First-principles data

With r2SCAN, harmonic, at constant volume, we obtain for LiBeBO3 (space group P-1) a constant-volume heat capacity at 298 K (r2SCAN, harmonic approximation) of 83.4 J/(mol K).

Calculations on cubic Laves phase Al₂Y with r2SCAN, harmonic, at constant volume yield a constant-volume heat capacity at 298 K (r2SCAN, harmonic approximation) of 68.4 J/(mol K).

Calculations on NbBS (space group P-3m1) with r2SCAN+rVV10, harmonic, at constant volume yield a constant-volume heat capacity at 298 K (r2SCAN, harmonic approximation) of 56.4 J/(mol K).

With r2SCAN+rVV10, harmonic, at constant volume, we obtain for the ruthenium rhodium antimonide RuRhSb₂ (space group P2₁/m) (element: Sb) a constant-volume heat capacity at 298 K (r2SCAN, harmonic approximation) of 94.4 J/(mol K).

With r2SCAN, harmonic, at constant volume, we obtain for BNaO₅Te (space group C2) a constant-volume heat capacity at 298 K (r2SCAN, harmonic approximation) of 132.8 J/(mol K).

Calculations on BaHg2Pb2 (space group I4/mmm) (element: Ba) with r2SCAN, harmonic, at constant volume yield a constant-volume heat capacity at 298 K (r2SCAN, harmonic approximation) of 123.5 J/(mol K).

With r2SCAN+rVV10, harmonic, at constant volume, we obtain for the strontium calcium oxide Sr₃CaO₄ (space group Pm3̄m) a constant-volume heat capacity at 298 K (r2SCAN, harmonic approximation) of 176.8 J/(mol K).

Calculations on marcasite FeTe2 (space group Pnnm) (element: Te) with r2SCAN+rVV10, harmonic, at constant volume yield a constant-volume heat capacity at 298 K (r2SCAN, harmonic approximation) of 69.9 J/(mol K). In the lab, it shows a heat capacity of 73.89 J/(mol K) (302.2 K).